Calculated properties

## Ba2Sr2P2O (I4/mmm)
GAM results
unit cell volume (14 atoms): 411.7 Å³

## CdCl2-type NiCl2
r2SCAN+U+rVV10 results
unit cell volume (hexagonal axes, Z = 3): 179.4 Å³

## Mg2CdO2(SO4) (P-1)
r²SCAN results
unit cell volume: 238.8 Å³
number of formula units Z: 2
volume per atom: 11.94 Å³

## CrAmO4 (I4_1/amd, #141)
r2SCAN+U results
unit cell volume: 335.3 Å³
number of formula units Z: 4